Computed values

Eu₂Zn(BO₃)₂ (space group C2/m)
functional: r²SCAN
electron mass (along b): 0.48 m_e
electron mass (at 7° from the normal to the ab plane): 0.50 m_e
electron mass (at 7° from a): 0.71 m_e

Sr₂TiO₃F₂ (space group P4/nmm)
functional: r²SCAN
elastic constant (C11): 178 GPa
elastic constant (C12): 72.7 GPa
elastic constant (C13): 75.5 GPa
elastic constant (C33): 115 GPa
elastic constant (C44): 39.8 GPa
elastic constant (C66): 69.7 GPa

In₃Ti₃AlAs₇ (space group R3m)
functional: GGA-PBEsol
remark: doubtful
density of states within about 0.4 eV of the Fermi level: 0.605 states/eV per atom
largest spin moment on one atom: 0.956 μB

Cu3PSe4 (space group Pmn21)
functional: r²SCAN
rms displacement along one axis (P, 0 K): 4.7 pm
rms displacement along one axis (P, 300 K): 8.6 pm
rms displacement along one axis (Cu, 0 K): 5.3 pm
rms displacement along one axis (Cu, 300 K): 12.6 pm
rms displacement along one axis (Se, 0 K): 4.2 pm
rms displacement along one axis (Se, 300 K): 9.6 pm

BaMgAu₂Sn (space group I4̄m2)
functional: r²SCAN
shear modulus: 21.4 GPa
Young's modulus: 57.5 GPa
Poisson ratio: 0.34
density: 8.76 g/cm³
hydrostatic bulk modulus: 61.1 GPa
universal anisotropy index: 0.71

Sb(0001) on TeO2(101) (paratellurite structure)
functional: r²SCAN+rVV10
remark: this method failed its lab check
work of separation: 0.23 J/m²
work of adhesion (at most twice the metal's surface energy): 0.23 J/m²
contact angle: 103 degrees

PdGa₂I₆Br₂ (space group C2/m)
functional: r²SCAN+rVV10
energy above hull: 3 meV/atom
cohesive energy: 2.57 eV/atom
density: 4.80 g/cm³
formation energy with spin-orbit coupling: -0.545 eV/atom

WCo₄ (space group I4/m)
functional: PET-OMat-S (machine-learned potential)
volume: 11.6 Å³/atom

Au₁₀Ga₂Bi (space group P1̄)
functional: r²SCAN
field gradient Vzz (Bi): -22.4 ×10²¹ V/m²
field gradient's asymmetry (Bi): 0.59
quadrupole coupling size (Bi): 228 MHz
highest NQR line (Bi): 36.9 MHz

Mg₁₅In₄Ga (space group P4/mmm)
functional: r²SCAN
resistivity times mean free path along worst axis: 11.8 ×10⁻¹⁶ Ω m²

KLi2Ba2F7 (space group I4/mmm)
functional: HSE
calculated band gap: 8.10 eV

Ti₄NiZn (space group P4/mmm)
functional: GGA-PBEsol
phonon-limited resistivity at 300 K: 47.0 μΩ cm

Tl₄Sm₃ErS₈ (space group R3̄m)
functional: r²SCAN+rVV10
remark: 4f levels left out
energy above hull: 3 meV/atom
density: 6.65 g/cm³
formation energy with spin-orbit coupling: -1.676 eV/atom

LaAg₂Sn₂ (space group C2/m)
functional: r²SCAN
electrons per atom (filled shells, La 5d): 2.2
band centre from the Fermi level (filled shells, La 5d): -2.23 eV
electrons per atom (filled shells, La 4f): 0.2
band centre from the Fermi level (filled shells, La 4f): -1.44 eV
electrons per atom (filled shells, Ag 4d): 9.8
band centre from the Fermi level (filled shells, Ag 4d): -5.12 eV

Mg₂TiGeN₄ (space group Pmn2₁)
functional: r²SCAN
nearest neighbours (Ge–N): 1.87 Å
nearest neighbours (Ti–N): 1.90 Å
nearest neighbours (Mg–N): 2.05 Å

MnTi5(PO4)6 (space group P1)
functional: r²SCAN+U
calculated least direct gap: 0.88 eV